Calculated properties

* Ti$_4$Al$_3$ (P6/mmm), -1% uniaxial strain along [11-20]: r²SCAN DOS near E$_F$ (about ±0.2 eV) 0.529 states/eV per atom, strain energy 1.334 meV atom⁻¹, uniaxial stress (+ tensile, − compressive) -2.640 GPa
* RuGe (P6/mmm), on the lattice of FeGe: DFT-LDA DOS near E$_F$ (about ±0.2 eV) 1.135 states/eV per atom, largest atomic spin magnetic moment 0.000 μB
* AgTaWMo (Pmmm): rSCAN DOS near E$_F$ (about ±0.2 eV) 0.750 states/eV per atom, mean Fermi velocity ⟨v$_F$⟩ 4.234 10⁵ m/s
* Ti$_3$Bi (Pm$\bar{3}$n): GGA-PBEsol DOS near E$_F$ (about ±0.2 eV) 1.773 states/eV per atom, c$_{11}$ 201.9 GPa, c$_{12}$ 76.25 GPa, c$_{44}$ -8.73 GPa
* NiAuSnSb (11$\bar{2}$0) surface (P3m1), 6.2 Å film: optB86b-vdW DOS near E$_F$ (about ±0.2 eV) 0.700 states/eV per atom
* CsCd$_4$Bi$_3$ (P4/mmm): TM DOS near E$_F$ (about ±0.2 eV) 0.146 states/eV per atom
* PbCdSnTe$_3$ (P3m1), +1.2% biaxial strain in the (0001) plane: vdW-DF3-opt2 DOS near E$_F$ (about ±0.2 eV) 0.082 states/eV per atom, strain energy 1.201 meV atom⁻¹, ⟨σ$_∥$⟩ (tension positive) 0.690 GPa
* TaWN$_2$ (Cmc2$_1$): GGA-PBEsol DOS near E$_F$ (about ±0.2 eV) 0.416 states/eV per atom
* V$_6$CuAu (Pm$\bar{3}$): optB88-vdW (remark: doubtful) DOS near E$_F$ (about ±0.2 eV) 1.578 states/eV per atom
* CoAgCuAl (Pmmm), on the lattice of PtAgCuAl: DFT-LDA DOS near E$_F$ (about ±0.2 eV) 0.585 states/eV per atom, mean Fermi velocity ⟨v$_F$⟩ 2.845 10⁵ m/s, largest atomic spin magnetic moment 0.000 μB
* 1T-PdSe$_2$: r2SCAN+D3(BJ) DOS near E$_F$ (about ±0.2 eV) 0.378 states/eV per atom, mean Fermi velocity ⟨v$_F$⟩ 5.370 10⁵ m/s
* Sc4AsS3 (I4/mmm), (100) surface, 5.2 Å film: GGA-PBEsol (remark: doubtful) DOS near E$_F$ (about ±0.2 eV) 0.514 states/eV per atom
* YCu$_6$Sb (P4/mmm): r²SCAN DOS near E$_F$ (about ±0.2 eV) 0.448 states/eV per atom
* ScZrN (P-6m2), +1.5% biaxial strain in the (11-20) plane, other dimensions held: r2SCAN+SOC DOS near E$_F$ (about ±0.2 eV) 0.342 states/eV per atom, strain energy 6.437 meV atom⁻¹, ⟨σ$_∥$⟩ (tension positive) 4.199 GPa
* Pb$_4$Ge$_3$Sn (P3m1): HSE DOS near E$_F$ (about ±0.2 eV) 0.183 states/eV per atom, VRH shear modulus G 16.21 GPa, VRH Young's modulus 42.71 GPa, c$_{11}$ 58.00 GPa, c$_{12}$ 32.48 GPa, c$_{13}$ 23.67 GPa
* TiMoS$_2$Te$_2$ (P$\bar{6}$m2), on the lattice of HfMoS2Te2: HSE DOS near E$_F$ (about ±0.2 eV) 0.237 states/eV per atom, largest atomic spin magnetic moment 0.087 μB
* Hf$_3$Ni$_2$Si$_3$Ge (Cm): DFT-LDA DOS near E$_F$ (about ±0.2 eV) 0.344 states/eV per atom
* Si$_9$C (R3m): r²SCAN DOS near E$_F$ (about ±0.2 eV) 0.031 states/eV per atom
* AlNiP (P$\bar{6}$m2), on the lattice of MgNiP: WC DOS near E$_F$ (about ±0.2 eV) 0.444 states/eV per atom, mean Fermi velocity ⟨v$_F$⟩ 7.226 10⁵ m/s, largest atomic spin magnetic moment 0.000 μB
* W2IrNi (Pmm2), +3% uniaxial strain along [100], other dimensions held: GGA-PBEsol DOS near E$_F$ (about ±0.2 eV) 0.652 states/eV per atom, mean Fermi velocity ⟨v$_F$⟩ 4.183 10⁵ m/s, strain energy 21.02 meV atom⁻¹, uniaxial stress (+ tensile, − compressive) 15.49 GPa
* Nb$_3$Rh (Pm$\bar{3}$n), +0.75% biaxial strain in the (001) plane: GGA-PBEsol DOS near E$_F$ (about ±0.2 eV) 0.789 states/eV per atom, strain energy 2.566 meV atom⁻¹, ⟨σ$_∥$⟩ (tension positive) 3.262 GPa
* Zr$_3$IrRh$_2$Zn$_3$ (P$\bar{6}$2m): HSE DOS near E$_F$ (about ±0.2 eV) 0.620 states/eV per atom
* In$_2$GeSTe$_2$ (P3m1): r²SCAN DOS near E$_F$ (about ±0.2 eV) 0.257 states/eV per atom
* NbTaV (Imma), +1.5% shear strain between [100] and [001]: GGA-PBEsol DOS near E$_F$ (about ±0.2 eV) 1.260 states/eV per atom, strain energy 0.622 meV atom⁻¹, shear stress 0.776 GPa